Simulation summary

## Ba2 Cu1 Sb3 in Fmmm, no. 69
r2SCAN+rVV10 results
energy above the convex hull: 60 meV/atom
atomization energy per atom: 3.65 eV atom⁻¹
DOS at the Fermi level: 0.30 per eV per atom
bare linear specific-heat coefficient γ<sub>b</sub>: 4.32 mJ/(mol K²)
density ρ: 5.96 g cm⁻³
ΔH<sub>f</sub> (incl. SOC): -0.823 eV atom⁻¹

## Al3 Sc5 Y1 in P6<sub>3</sub>/mcm, no. 193
r2SCAN results
energy above the convex hull: 21 meV/atom
atomization energy per atom: 4.24 eV atom⁻¹
DOS at the Fermi level: 0.96 per eV per atom
bare linear specific-heat coefficient γ<sub>b</sub>: 20.34 mJ/(mol K²)
density ρ: 3.28 g cm⁻³

## Ba1 Ni4 Sb12 in Im-3, no. 204
r2SCAN results
energy above the convex hull: 52 meV/atom
atomization energy per atom: 3.26 eV atom⁻¹
DOS at the Fermi level: 0.67 per eV per atom
bare linear specific-heat coefficient γ<sub>b</sub>: 27.0 mJ/(mol K²)
density ρ: 7.53 g cm⁻³
ΔH<sub>f</sub> (incl. SOC): -0.244 eV atom⁻¹

## Yb4As2O in I4/mmm
r2SCAN results
energy above the convex hull: 22 meV/atom
atomization energy per atom: 4.28 eV atom⁻¹
DOS at the Fermi level: 0.14 per eV per atom
bare linear specific-heat coefficient γ<sub>b</sub>: 2.31 mJ/(mol K²)
density ρ: 9.28 g cm⁻³
ΔH<sub>f</sub> (incl. SOC): -1.870 eV atom⁻¹

## Ca2 N1 Ru1 Sn1 in P4/mmm, no. 123
r2SCAN results
energy above the convex hull: 121 meV/atom
atomization energy per atom: 4.31 eV atom⁻¹
DOS at the Fermi level: 0.46 per eV per atom
bare linear specific-heat coefficient γ<sub>b</sub>: 5.45 mJ/(mol K²)
density ρ: 5.30 g cm⁻³
ΔH<sub>f</sub> (incl. SOC): -0.604 eV atom⁻¹

## Nb12PdAl3 in Pmmm
r2SCAN results
energy above the convex hull: 30 meV/atom
atomization energy per atom: 5.98 eV atom⁻¹
DOS at the Fermi level: 1.21 per eV per atom
bare linear specific-heat coefficient γ<sub>b</sub>: 45.6 mJ/(mol K²)
density ρ: 7.78 g cm⁻³

## As1 Ir1 Sc1 in P-62m, no. 189
r2SCAN results
energy above the convex hull: 25 meV/atom
atomization energy per atom: 5.74 eV atom⁻¹
DOS at the Fermi level: 0.53 per eV per atom
bare linear specific-heat coefficient γ<sub>b</sub>: 3.75 mJ/(mol K²)
density ρ: 10.53 g cm⁻³
ΔH<sub>f</sub> (incl. SOC): -1.057 eV atom⁻¹

## HfTaTe4 in P2/m
r2SCAN+rVV10 results
energy above the convex hull: 54 meV/atom
atomization energy per atom: 4.82 eV atom⁻¹
DOS at the Fermi level: 0.45 per eV per atom
bare linear specific-heat coefficient γ<sub>b</sub>: 6.30 mJ/(mol K²)
density ρ: 8.17 g cm⁻³
ΔH<sub>f</sub> (incl. SOC): -0.647 eV atom⁻¹